Simulation summary

According to r2SCAN+rVV10, Li2Tl2GeTe4 in Ibam has a volume of the conventional unit cell (Z = 4) of 1112 Å³ and a volume per atom of 30.89 Å³.